Computed values

Compound  Space group  Functional  Energy difference ΔE (non-polar reference minus polar structure) [meV per atom]
CsIO3 (cesium iodate)  #160  DFT (r2SCAN)  417